Simulation summary

At the DFT (r2SCAN) level, antiperovskite Sc3InN (Pm-3m) shows a bulk modulus B of 113 GPa.
At the r²SCAN+U level, As1 Li1 Mn2 O6 (R3, no. 146) shows a signed distance to the hull of all other phases (positive above) of 19 meV/atom.
At the DFT (r2SCAN) level, tantala (P6/mmm, no. 191) shows a ρ of 5.06 g/cm^3, a signed distance to the hull of all other phases (positive above) of 136 meV/atom and a cohesive energy per atom of 7.26 eV atom⁻¹. In experiments on Ta2O5 (phase not stated), the density is 8.2 g/cm³ (printed as specific gravity). In experiments on Ta2O5 (rhombic), the cohesive energy is 7.1745 eV per atom (0 K).
According to hybrid DFT (HSE06), AgInP2Se6 (R3) has a theoretical E$_{gap}$ of 1.6 eV.
At the DFT (r2SCAN) level, Co1 N4 Zr4 (P4/nmm, no. 129) shows a ρ of 7.32 g/cm^3, a cohesive energy per atom of 6.88 eV atom⁻¹ and an electronic density of states at the Fermi level N(E$_{F}$) of 0.27 per eV per atom.
At the DFT (r2SCAN) level, Na2 O6 Os1 Ta1 (P2$_{1}$/c, no. 14) shows a ρ of 7.49 g/cm^3, a signed distance to the hull of all other phases (positive above) of 2 meV/atom and a cohesive energy per atom of 5.69 eV atom⁻¹.
According to phonons alone in PBEsol, at 300 K, Cu4 K1 Rb1 Si2 (P$\bar{6}$m2, no. 187) has an electron mean free path at 300 K of 8.2 nm.
According to PET-OMAD-S+D3(BJ) (machine-learned potential), In2 S1 Se1 (R3m, no. 160) (+2.25% isotropic strain within the (0001) plane) has a total energy per atom referenced to zero strain of 7.297 meV/atom and an average of the two in-plane principal stresses (tension taken as positive) of 1.828 GPa.